compound  symmetry  functional  result
tetragonal SnBeCu2Te4  I-4  r2SCAN+rVV10  rms displacement of Te along c at 298 K 0.100 angstrom; root-mean-square displacement of tellurium perpendicular to the c axis at 298 K 0.100 angstrom
NdZnAsO  P4/nmm  r2SCAN meta-GGA  rms displacement of Nd along c at 298 K 0.082 angstrom; root-mean-square displacement of neodymium perpendicular to the c axis at 298 K 0.074 angstrom; rms displacement of Zn along c at 298 K 0.116 angstrom; root-mean-square displacement of zinc perpendicular to the c axis at 298 K 0.102 angstrom; rms displacement of As along c at 298 K 0.090 angstrom; root-mean-square displacement of arsenic perpendicular to the c axis at 298 K 0.092 angstrom
SrZnMn(PO4)2  P-1  r2SCAN+U  u_rms(Sr) along a at 298 K 0.109 angstrom; RMS atomic displacement (Sr, b axis, 298 K) 0.090 angstrom; rms displacement of Sr along c at 298 K 0.091 angstrom; u_rms(Zn) along a at 298 K 0.081 angstrom; RMS atomic displacement (Zn, b axis, 298 K) 0.110 angstrom; rms displacement of Zn along c at 298 K 0.099 angstrom
IrPdB  Fdd2  r2SCAN meta-GGA  u_rms(B) along a at 298 K 0.078 angstrom; RMS atomic displacement (B, b axis, 298 K) 0.085 angstrom; rms displacement of B along c at 298 K 0.089 angstrom
monoclinic rubidium bisulfate  P21/c  r2SCAN meta-GGA  u_rms(S) along a at 298 K 0.133 angstrom; RMS atomic displacement (S, b axis, 298 K) 0.128 angstrom; rms displacement of S along c at 298 K 0.136 angstrom; u_rms(O) along a at 298 K 0.179 angstrom; RMS atomic displacement (O, b axis, 298 K) 0.179 angstrom; rms displacement of O along c at 298 K 0.184 angstrom
rhombohedral TiCa3Sr3S8  R-3m  r2SCAN+rVV10  rms displacement of Sr along c at 298 K 0.086 angstrom; root-mean-square displacement of strontium perpendicular to the c axis at 298 K 0.096 angstrom; rms displacement of Ca along c at 298 K 0.097 angstrom; root-mean-square displacement of calcium perpendicular to the c axis at 298 K 0.092 angstrom; rms displacement of Ti along c at 298 K 0.092 angstrom; root-mean-square displacement of titanium perpendicular to the c axis at 298 K 0.094 angstrom
Cu4ZrTe4  I-42m  r2SCAN+rVV10  rms displacement of Cu along c at 298 K 0.113 angstrom; root-mean-square displacement of copper perpendicular to the c axis at 298 K 0.119 angstrom; rms displacement of Zr along c at 298 K 0.077 angstrom; root-mean-square displacement of zirconium perpendicular to the c axis at 298 K 0.081 angstrom; rms displacement of Te along c at 298 K 0.098 angstrom; root-mean-square displacement of tellurium perpendicular to the c axis at 298 K 0.099 angstrom
orthorhombic Zn4Pd4La3  Immm  r2SCAN meta-GGA  u_rms(Zn) along a at 298 K 0.125 angstrom; RMS atomic displacement (Zn, b axis, 298 K) 0.118 angstrom; rms displacement of Zn along c at 298 K 0.125 angstrom